Computed values

| compound | space group | theory | mass-specific isochoric heat capacity at 298 K [J g⁻¹ K⁻¹] |
|---|---|---|---|
| monoclinic CuCdAlS3 | Cm | r²SCAN | 0.444 |
| trigonal Ba3MnSn2O9 | P-3m1 | r²SCAN+U | 0.364 |
| Zn2SiS4 | I-42m | r²SCAN | 0.524 |
| trigonal Yb2O2(CN2) | P-3m1 | r²SCAN | 0.304 |
| rhombohedral TlIO3 | R3m | r²SCAN | 0.273 |
| zinc-blende CdTe | - | r²SCAN+rVV10 | 0.203 |
| triclinic Th(HSO4)2(SO4) | P-1 | r²SCAN | 0.507 |
| trigonal K3U2ZrO9 | P3m1 | r²SCAN+U | 0.386 |
| tetragonal V4Co5Sb5 | I-4 | r²SCAN | 0.287 |
| Ag3AuTe2 | I4132 | r²SCAN | 0.190 |
| monoclinic Li2CoCl4 | P2/m | r²SCAN+U | 0.755 |
| orthorhombic Sc3AlO6 | Cmc2_1 | r²SCAN | 0.700 |